Computed values

We ran r2SCAN+rVV10 on C11H7O3Re (space group P-1) and found that its conventional cell volume (Z = 2) is 475.2 Å³ and its volume per atom is 10.80 Å³. When the Mn-Ag-Al compound Mn$_{2}$Ag$_{3}$Al (space group P4mm, No. 99) is calculated with DFT (PBEsol), the conventional cell volume (Z = 1) is 91.48 Å³. We ran DFT (PBEsol) on MoFe$_{3}$Ge$_{4}$ (molybdenum iron germanide) (space group R3, No. 146) and found that its conventional cell volume (hexagonal axes) is 315.5 Å³, its number of atoms in the cell is 24 and its volume per atom is 13.15 Å³. We ran PET-MAD-S 1.6 (machine-learned potential) on YLuB$_{4}$C$_{4}$ (space group P4/m, No. 83) and found that its conventional cell volume (Z = 1) is 100.3 Å³ and its volume per atom is 10.03 Å³. When In$_{6}$AlGa$_{3}$P$_{10}$ (indium aluminum gallium phosphide) (space group C2, No. 5) is calculated with HSE06 hybrid DFT, the conventional cell volume is 937.1 Å³ and the number of atoms in the cell is 40. We ran r2SCAN+rVV10 on NbSTe (space group P$\bar{6}$m2, No. 187) and found that its conventional cell volume is 138.3 Å³ and its number of formula units Z is 2. When Ti$_{2}$Rh$_{6}$B (titanium rhodium boride) (space group Fm$\bar{3}$m, No. 225) is calculated with PET-MAD-S 1.6 (machine-learned potential), the conventional cell volume is 482.9 Å³ and the number of formula units Z is 4. We ran DFT (PBEsol) on tantalum(V) oxide (space group I4/mmm, No. 139) and found that its conventional cell volume (14 atoms) is 259.4 Å³. When Ca$_{2}$RhAgN (calcium rhodium silver nitride) (space group P4/mmm, No. 123) is calculated with DFT (PBEsol), the conventional cell volume (5 atoms) is 93.18 Å³ and the volume per atom is 18.64 Å³. When TiCo$_{3}$B$_{2}$ (titanium cobalt boride) (space group P6/mmm, No. 191) is calculated with r2SCAN meta-GGA, the conventional cell volume is 57.60 Å³ and the number of atoms in the cell is 6. We ran PET-MAD-S 1.6 (machine-learned potential) on Ti$_{5}$Al$_{2}$C$_{3}$ (titanium aluminum carbide) (space group R$\bar{3}$m, No. 166) and found that its conventional cell volume (hexagonal axes) is 396.5 Å³ and its number of atoms in the cell is 30. We ran SevenNet-l3i5 (machine-learned potential) on Ti$_{2}$NbSi$_{2}$ (titanium niobium silicide) (space group P4/mbm, No. 127) and found that its conventional cell volume is 156.9 Å³ and its number of atoms in the cell is 10. We ran r2SCAN meta-GGA on SrCa2O3 (space group P-3m1) and found that its conventional cell volume is 89.22 Å³, its number of formula units Z is 1 and its volume per atom is 14.87 Å³. We ran r2SCAN meta-GGA on Sr$_{2}$ZnTeO$_{6}$ (space group P2$_{1}$/c, No. 14) and found that its conventional cell volume (20 atoms) is 251.2 Å³. When β-TiFeH (space group Pmma) is calculated with r2SCAN meta-GGA, the conventional cell volume is 58.56 Å³ and the number of atoms in the cell is 6. When the Ta-Pd-Cu compound TaPd$_{4}$Cu$_{5}$ (space group P$\bar{1}$, No. 2) is calculated with r2SCAN meta-GGA, the conventional cell volume (10 atoms) is 135.2 Å³ and the volume per atom is 13.52 Å³. We ran AM05 on NbRu2CoAl2 (space group Pmma) and found that its conventional cell volume (12 atoms) is 162.1 Å³. We ran r2SCAN meta-GGA on the Y-Ag-Cu compound Y$_{2}$AgCu$_{3}$ (space group P4mm, No. 99) and found that its conventional cell volume (Z = 1) is 110.5 Å³. When PbHg3TeSe3 (space group Cm) is calculated with r2SCAN meta-GGA, the conventional cell volume (16 atoms) is 493.8 Å³. We ran PBEsol+D3 on Ba$_{2}$C$_{3}$ (barium carbide) (space group Pnnm, No. 58) and found that its conventional cell volume is 224.4 Å³ and its number of atoms in the cell is 10. When the Ba-Cu compound BaCu (space group P6$_{3}$/mmc, No. 194) is calculated with r2SCAN+rVV10, the conventional cell volume (8 atoms) is 278.6 Å³. We ran PET-OMat-S (machine-learned potential) on the Sr-Pt-Pb compound SrPtPb (space group P2$_{1}$3, No. 198) and found that its conventional cell volume is 366.5 Å³, its number of atoms in the cell is 12 and its volume per atom is 30.54 Å³. When NaTiO$_{2}$ (sodium titanium oxide) (space group R$\bar{3}$m, No. 166) is calculated with DFT (PBEsol), the conventional cell volume (hexagonal axes, Z = 3) is 155.6 Å³. When SrCdO2 (space group P4/mmm) is calculated with MACE-MPA-0 (machine-learned potential), the conventional cell volume is 62.30 Å³, the number of formula units Z is 1 and the volume per atom is 15.57 Å³.